{"formula": "CdLiC₁₂", "sg": "No. 191", "xc": "GFN1-xTB (tight binding)", "volume of the unit cell (14 atoms) [Å³]": 166.0}
{"formula": "niobium phosphide", "sg": "No. 187", "xc": "GGA-PBEsol", "volume of the unit cell (2 atoms) [Å³]": 31.14, "volume per atom [Å³]": 15.57}
{"formula": "diamond-cubic Ge", "sg": "Fd-3m", "xc": "GFN1-xTB (tight binding)", "volume of the unit cell (8 atoms) [Å³]": 195.1}
{"formula": "ilmenite cadmium metastannate", "sg": "No. 148", "xc": "MACE-MPA-0 (machine-learned potential)", "volume of the unit cell (hexagonal axes) [Å³]": 405.8, "number of atoms in the cell": 30, "volume per atom [Å³]": 13.53}
{"formula": "SnSi₂Ge₃", "sg": "No. 156", "xc": "GGA-PBEsol", "volume of the unit cell [Å³]": 141.6, "number of formula units Z": 1, "volume per atom [Å³]": 23.59}
{"formula": "PtTiSi", "sg": "No. 186", "xc": "r²SCAN+rVV10", "volume of the unit cell [Å³]": 91.58, "number of atoms in the cell": 6}
{"formula": "W₂VSi₆", "sg": "No. 12", "xc": "GGA-PBEsol", "volume of the unit cell (Z = 2) [Å³]": 235.8}
{"formula": "AgMoFr₂Br₆", "sg": "No. 225", "xc": "optB88-vdW", "volume of the unit cell (40 atoms) [Å³]": 1310}
{"formula": "La2InSi2", "sg": "Pbam", "xc": "r²SCAN", "volume of the unit cell (Z = 4) [Å³]": 512.8}
{"formula": "TlKO", "sg": "No. 12", "xc": "GGA-PBE", "volume of the unit cell [Å³]": 297.7, "number of atoms in the cell": 12}
{"formula": "Zr₄C₃N", "sg": "No. 65", "xc": "MACE-MPA-0 (machine-learned potential)", "volume of the unit cell (Z = 2) [Å³]": 206.4, "volume per atom [Å³]": 12.90}
{"formula": "Li2CuSn", "sg": "F-43m", "xc": "r²SCAN", "volume of the unit cell [Å³]": 246.9, "number of formula units Z": 4, "volume per atom [Å³]": 15.43}
{"formula": "GaCu₂Ca₂", "sg": "No. 15", "xc": "PET-MAD-S 1.6 (machine-learned potential)", "volume of the unit cell [Å³]": 409.7, "number of atoms in the cell": 20}
{"formula": "inverse Heusler GaCoFe₂", "xc": "vdW-DF3-opt2", "volume of the unit cell (16 atoms) [Å³]": 183.0, "volume per atom [Å³]": 11.44}
{"formula": "Sn₃SiO₈", "sg": "No. 10", "xc": "MACE-MPA-0+D3(BJ) (machine-learned potential)", "volume of the unit cell [Å³]": 134.4, "number of formula units Z": 1}
{"formula": "BiNa₄Rb₈As₃", "sg": "No. 44", "xc": "MACE-MPA-0 (machine-learned potential)", "volume of the unit cell [Å³]": 1272, "number of formula units Z": 2, "volume per atom [Å³]": 39.76}
{"formula": "InCuPdTi", "sg": "No. 216", "xc": "OFR2", "volume of the unit cell [Å³]": 247.7, "number of formula units Z": 4}
{"formula": "CuNbBaAs₂", "sg": "No. 119", "xc": "MACE-MPA-0 (machine-learned potential)", "volume of the unit cell (10 atoms) [Å³]": 228.6, "volume per atom [Å³]": 22.86}
{"formula": "Cu₃CaO₄", "sg": "No. 223", "xc": "r²SCANh", "volume of the unit cell (16 atoms) [Å³]": 169.8}
{"formula": "scandium oxybromide", "sg": "No. 62", "xc": "r²SCAN+rVV10", "volume of the unit cell [Å³]": 1446, "number of formula units Z": 24}
{"formula": "Be₂PtMn₂", "sg": "No. 139", "xc": "r²SCAN+rVV10", "volume of the unit cell (10 atoms) [Å³]": 117.5}
{"formula": "Cu₂PtTi", "sg": "No. 63", "xc": "EAM (force field)", "volume of the unit cell (Z = 4) [Å³]": 217.0}
{"formula": "Ir₂HfY", "sg": "No. 123", "xc": "LDA", "volume of the unit cell [Å³]": 71.10, "number of formula units Z": 1}
{"formula": "NaGeCl₃", "sg": "No. 161", "xc": "r²SCAN+rVV10", "volume of the unit cell (hexagonal axes, 30 atoms) [Å³]": 767.1}
{"formula": "LaCo2SiN", "sg": "Cmcm", "xc": "GGA-PBEsol", "volume of the unit cell [Å³]": 270.8, "number of formula units Z": 4}
{"formula": "Pd5NiGe3", "sg": "Amm2", "xc": "r²SCAN", "volume of the unit cell (18 atoms) [Å³]": 261.9}
{"formula": "Sn2SiSe4", "sg": "Pc", "xc": "r²SCAN", "volume of the unit cell (Z = 2) [Å³]": 443.9, "volume per atom [Å³]": 31.71}
{"formula": "CoPrGe", "sg": "No. 129", "xc": "GGA-PBEsol", "volume of the unit cell (Z = 2) [Å³]": 109.7}
{"formula": "WTa", "sg": "No. 65", "xc": "PET-OMat-S (machine-learned potential)", "volume of the unit cell [Å³]": 68.29, "number of formula units Z": 2}
{"formula": "PdRuSc₂", "sg": "No. 123", "xc": "r²SCAN", "volume of the unit cell (4 atoms) [Å³]": 68.24}
{"formula": "Au3InSb", "sg": "P2/m", "xc": "LDA", "volume of the unit cell (Z = 2) [Å³]": 211.7}
{"formula": "ordered PbZr₀.₅Ti₀.₅O₃", "sg": "No. 160", "xc": "MACE-MPA-0 (machine-learned potential)", "volume of the unit cell (hexagonal axes, 30 atoms) [Å³]": 421.7}